| Crystal | Space group | Case | Theory | Remark | Result |
|---|---|---|---|---|---|
| Ge7C | Pmm2 | +1% biaxial strain in the (010) plane | OFR2 | - | density of states within about 0.2 eV of the Fermi level 0.062 states/eV per atom |
| Bi2Rh2O7 pyrochlore | - | - | r²SCAN | - | absorption of a small sphere in water (400 to 700 nm) 6.1 μm²/μm³; absorption of a small sphere in water (700 to 1350 nm) 13 μm²/μm³ |
| yttrium disilicide | C2/m | - | r²SCAN | - | vibrational free energy (50 K) 44 meV/atom; vibrational free energy (100 K) 42 meV/atom; vibrational free energy (200 K) 30 meV/atom; vibrational free energy (298 K) 8 meV/atom; vibrational free energy (600 K) -101 meV/atom; vibrational free energy (1000 K) -303 meV/atom |
| Ba2WO3F4 | Cc | electrons | HSE06+SOC | - | highest power factor over relaxation time (300 K) 16 ×10¹⁰ W/(m K² s); highest power factor over relaxation time (600 K) 25 ×10¹⁰ W/(m K² s); highest power factor over relaxation time (900 K) 32 ×10¹⁰ W/(m K² s) |
| TiNbVBi | I4/mmm | - | HSE | - | lowest optical phonon at the zone centre (negative if imaginary) 83.83 cm⁻¹ |
| Ho3NbO7 | P-1 | - | r²SCAN | - | formation energy -3.69 eV per atom |
| titanium diantimonide | I4/mcm | holes | HSE06+SOC | - | Seebeck coefficient at 600 K (doping 1e+18 per cm³) -31 μV/K; Seebeck coefficient at 600 K (doping 1e+19 per cm³) -30 μV/K; Seebeck coefficient at 600 K (doping 1e+20 per cm³) -28 μV/K; Seebeck coefficient at 600 K (doping 1e+21 per cm³) 27 μV/K |
| Ba2Cu2AsP | P-6m2 | - | r²SCAN | - | bulk modulus 60 GPa |
| La6Ni2Rh | P21/c | - | r²SCAN | - | nearest neighbours (La–Rh) 2.77 Å; nearest neighbours (La–Ni) 2.78 Å |
| Sr2Au4In5 | Immm | - | r²SCAN | - | electrons per atom (filled shells, Au 5d) 9.7; band centre from the Fermi level (filled shells, Au 5d) -4.69 eV; electrons per atom (filled shells, In 5s) 1.3; band centre from the Fermi level (filled shells, In 5s) -5.49 eV; electrons per atom (filled shells, In 5p) 2.3; band centre from the Fermi level (filled shells, In 5p) -3.02 eV |
| bilayer with MoSe2 on top of BiClTe | - | - | HSE06 with r²SCAN's spin-orbit shift | - | theoretical upper sheet's gap 1.79 eV |
| La2CoAuC | P4/mmm | - | r²SCAN+rVV10 | - | formation energy -0.48 eV per atom |
| Cu16Zn8Sn7ReS32 | I-4 | - | r²SCAN | - | density 4.73 g/cm³; energy above competing phases 32 meV/atom; cohesive energy 3.66 eV/atom |
| WSi2–In2AsP(001) interface | - | - | r²SCAN with HSE06 band edges | this method failed a lab check: a barrier's change between two contacts on one III–V crystal; this method failed a lab check: a barrier's change between two nitrides or other such compounds on Si or Ge | electron barrier 0.01 eV; hole barrier 0.74 eV |
| Ca2Pd2Bi | Immm | - | r²SCAN | - | field gradient Vzz (Ca) 1.82 ×10²¹ V/m²; field gradient's asymmetry (Ca) 0.51; quadrupole coupling size (Ca) 1.79 MHz; highest NQR line (Ca) 0.374 MHz; field gradient Vzz (Pd) 12.9 ×10²¹ V/m²; field gradient's asymmetry (Pd) 0.35 |
| TlNCl | Immm | - | HSE | - | theoretical least direct gap 4.31 eV; theoretical band gap with spin-orbit coupling 4.02 eV; theoretical least direct gap with spin-orbit coupling 4.16 eV |
| BaB2Se4 | Cccm | Eu(Ba) center | r²SCAN+rVV10 with HSE06 band edges | - | transition level above valence band (+1/0) 0.42 eV; transition level below conduction band (+1/0) 2.12 eV |
| MgPd6Al8 | R-3 | - | r²SCAN | - | interband ε2 (3 eV) 7.8; interband ε2 (5 eV) 6.8 |
| BeGaAlTe4 | I-4 | - | r²SCAN | - | electronic permittivity by r2SCAN 7.98 |
| CsBaPO4 | P21/m | - | r²SCAN | - | formation energy -2.83 eV per atom |
| La4MgGa | Pm | - | r²SCAN | - | mean Bader charge (La) 0.45 e; mean Bader charge (Mg) -0.41 e; mean Bader charge (Ga) -1.40 e |
| Sc5Ni2Ir | I4/mcm | - | r²SCAN | - | permittivity at 633 nm (ε1) 1.0; permittivity at 633 nm (ε2) 17 |
| K3LuAs2 | Ibam | - | r²SCAN+rVV10 | - | mean Bader charge (K) 0.75 e; mean Bader charge (Lu) 1.63 e; mean Bader charge (As) -1.94 e |
| Cr(110)/YF3(010) interface | - | - | r²SCAN+rVV10 with HSE06 band edges | - | electron barrier 3.16 eV |